Crystal	Symmetry	System	Method	Result
NiCoHfMg	#216	-	DFT-r2SCAN	plasma energy 4.15 eV; Fermi velocity vF (rms) 4.93 ×10⁵ m/s; bulk resistivity × electron mean free path 14.7 ×10⁻¹⁶ Ω m²
zinc-blende CdS	F-43m	at 300 K	DFT-r2SCAN	Λ_median of heat-carrying phonons 170 nm; median velocity of the phonons responsible for heat conduction 1.9 km/s; thermal-conductivity-weighted median phonon lifetime 78 ps
WTaSe3S	#6	+1.5% (001) biaxial strain, out-of-plane dimension fixed	rVV10	density of states N(E) averaged over approximately EF ± 0.2 eV 0.522 states/eV per atom; elastic strain energy 6.228 meV/atom; average in-plane normal stress (+ tensile, − compressive) 3.039 GPa
NiInB2O6	#2	-	r²SCAN+U	calculated Eg 0.55 eV